With r2SCAN, harmonic, we obtain for BaS₈ (C2) (element: Ba) a ratio of the lowest phonon gap's upper edge to its lower (1 if there is no gap) by r2SCAN of 1.13, a zero-point energy by r2SCAN of 39.0 meV per atom, a vibrational entropy at 298 K by r2SCAN of 310.5 J/(mol K), a mean frequency of Ba's vibrations by r2SCAN of 76 cm⁻¹ and a mean force constant of Ba by r2SCAN of 62 N/m. Calculations on Zr4CoPt (P4/mcc) with DFT-r2SCAN yield an energy above hull of 32 meV/atom, a cohesive energy of 6.02 eV/atom, a states at Fermi level of 1.02 per eV per atom, an unenhanced Sommerfeld coefficient of 14.40 mJ/(mol K²), a density of 8.88 g/cm³ and a formation energy with spin-orbit coupling of -0.494 eV/atom. With DFT-r2SCAN, we obtain for Li3Ca2USe6 (C2/m) a vibrational entropy (50 K) of 49 J/(mol K), a vibrational entropy (100 K) of 154 J/(mol K), a vibrational entropy (200 K) of 320 J/(mol K), a vibrational entropy (298 K) of 432 J/(mol K), a vibrational entropy (600 K) of 635 J/(mol K) and a vibrational entropy (1000 K) of 787 J/(mol K). With DFT-r2SCAN, we obtain for V₃CP (Cmcm) a vibrational entropy (50 K) of 2.5 J/(mol K), a vibrational entropy (100 K) of 17.5 J/(mol K), a vibrational entropy (200 K) of 58.0 J/(mol K), a vibrational entropy (298 K) of 93.5 J/(mol K), a vibrational entropy (600 K) of 169.5 J/(mol K) and a vibrational entropy (1000 K) of 231.0 J/(mol K). Calculations on KMnN₂ (Cmce) with DFT-r2SCAN yield an energy above hull of 22 meV/atom, a cohesive energy of 3.79 eV/atom, a states at Fermi level of 0.20 per eV per atom, an unenhanced Sommerfeld coefficient of 1.84 mJ/(mol K²) and a density of 3.23 g/cm³. With DFT-r2SCAN, we obtain for MgFeCo (Imma) an energy above hull of 192 meV/atom, a cohesive energy of 3.65 eV/atom, a states at Fermi level of 0.54 per eV per atom, an unenhanced Sommerfeld coefficient of 3.84 mJ/(mol K²) and a density of 5.54 g/cm³. Calculations on Pd₅Ge₃ (C2/c) with DFT-r2SCAN yield an energy above hull of 83 meV/atom, a cohesive energy of 4.43 eV/atom, a states at Fermi level of 0.33 per eV per atom, an unenhanced Sommerfeld coefficient of 6.16 mJ/(mol K²) and a density of 10.05 g/cm³. With PBEsol with the coupling to phonons, we obtain for Nb3Mo (Fm-3m) a Sommerfeld coefficient γ of 16.50 mJ/(mol K²). Experimentally, Nb0.75Mo0.25 (alloy, bcc, Im-3m) has a Sommerfeld coefficient of 4.52 mJ/(mol K²). With DFT-r2SCAN, we obtain for Pd₈Te (I4/mmm) an energy above hull of 12 meV/atom, a cohesive energy of 4.02 eV/atom, a states at Fermi level of 0.99 per eV per atom, an unenhanced Sommerfeld coefficient of 21.06 mJ/(mol K²), a density of 11.6 g/cm³ and a formation energy with spin-orbit coupling of -0.122 eV/atom. With DFT-r2SCAN, we obtain for WIrB₄ (P6̄m2) an energy above hull of 59 meV/atom, a cohesive energy of 6.88 eV/atom, a states at Fermi level of 0.31 per eV per atom, an unenhanced Sommerfeld coefficient of 4.32 mJ/(mol K²), a density of 12.38 g/cm³ and a formation energy with spin-orbit coupling of -0.232 eV/atom. With DFT-r2SCAN, we obtain for Mg₄PdPt (C2/m) an energy above hull of 65 meV/atom, a cohesive energy of 3.36 eV/atom, a states at Fermi level of 0.32 per eV per atom, an unenhanced Sommerfeld coefficient of 4.56 mJ/(mol K²), a density of 6.28 g/cm³ and a formation energy with spin-orbit coupling of -0.571 eV/atom. With DFT-r2SCAN, we obtain for CrPt₂Cu (Pmmm) an energy above hull of 2 meV/atom, a cohesive energy of 5.02 eV/atom, a states at Fermi level of 0.57 per eV per atom, an unenhanced Sommerfeld coefficient of 5.36 mJ/(mol K²), a density of 15.12 g/cm³ and a formation energy with spin-orbit coupling of -0.322 eV/atom. Calculations on Ba3YRu2O9 (P-3m1) with DFT-r2SCAN yield an energy above hull of 11 meV/atom, a cohesive energy of 5.73 eV/atom, a states at Fermi level of 0.18 per eV per atom, an unenhanced Sommerfeld coefficient of 6.5 mJ/(mol K²) and a density of 6.70 g/cm³. With r2SCAN+U, we obtain for Mn₂AsO₆ (P321) an energy above hull of 16 meV/atom, a states at Fermi level of 0.05 per eV per atom, an unenhanced Sommerfeld coefficient of 1.08 mJ/(mol K²) and a density of 5.38 g/cm³. With DFT-r2SCAN, we obtain for CrNi₆Pd (P4/mmm) an energy above hull of 84 meV/atom, a cohesive energy of 4.39 eV/atom, a states at Fermi level of 1.12 per eV per atom, an unenhanced Sommerfeld coefficient of 21.04 mJ/(mol K²) and a density of 9.30 g/cm³. Calculations on V₂CrRh (P4/mmm) with DFT-r2SCAN yield an energy above hull of 51 meV/atom, a cohesive energy of 4.81 eV/atom, a states at Fermi level of 0.66 per eV per atom, an unenhanced Sommerfeld coefficient of 6.20 mJ/(mol K²) and a density of 8.11 g/cm³. With DFT-r2SCAN, we obtain for Ca3IrSi3 (Cmcm) an energy above hull of 50 meV/atom, a cohesive energy of 4.61 eV/atom, a states at Fermi level of 0.43 per eV per atom, an unenhanced Sommerfeld coefficient of 7.00 mJ/(mol K²), a density of 4.52 g/cm³ and a formation energy with spin-orbit coupling of -0.691 eV/atom. Calculations on BaGa₂Ge₂ (Cmcm) with DFT-r2SCAN yield an energy above hull of 20 meV/atom, a cohesive energy of 3.56 eV/atom, a states at Fermi level of 0.11 per eV per atom, an unenhanced Sommerfeld coefficient of 1.30 mJ/(mol K²) and a density of 5.80 g/cm³. With PET-OMAD-S (machine-learned potential), we obtain for YIn (R-3m) a mean linear thermal expansion coefficient at 300 K of 15.99 10⁻⁶/K, a mean Grüneisen parameter at 300 K of 1.783, a heat capacity at constant pressure at 300 K of 49.90 J/(mol K) and an entropy at 298.15 K of 88.16 J/(mol K). Calculations on K₂NaCo(NO₂)₆ (Fm3̄) with r2SCAN+U yield an isochoric heat capacity (50 K) of 99 J/(mol K), an isochoric heat capacity (100 K) of 211 J/(mol K), an isochoric heat capacity (200 K) of 315 J/(mol K), an isochoric heat capacity (298 K) of 367 J/(mol K), an isochoric heat capacity (600 K) of 462 J/(mol K) and an isochoric heat capacity (1000 K) of 508 J/(mol K). Calculations on Sc₄C₂SbS (P6̄m2) with DFT-r2SCAN yield an energy above hull of 1 meV/atom, a cohesive energy of 5.82 eV/atom, a states at Fermi level of 0.16 per eV per atom, an unenhanced Sommerfeld coefficient of 2.96 mJ/(mol K²), a density of 4.45 g/cm³ and a formation energy with spin-orbit coupling of -1.214 eV/atom. With PET-OMat, harmonic, on a structure that the potential relaxed and DFT didn't, we obtain for Mg5CBi2 (Pnma) a ratio of the lowest phonon gap's upper edge to its lower (1 if there is no gap) by a learned potential of 1.02, a zero-point energy by a learned potential of 37.1 meV per atom and a vibrational entropy at 298 K by a learned potential of 274.4 J/(mol K). Calculations on Co₂PtPd (Pmmm) with PBEsol+DMFT yield an electronic heat capacity coefficient γ of 116.16 mJ/(mol K²). With PBEsol+DMFT, we obtain for vanadium(IV) selenide (VSe2) (Pnma) (on the lattice of HfSe2) an electronic heat capacity coefficient γ of 30.36 mJ/(mol K²).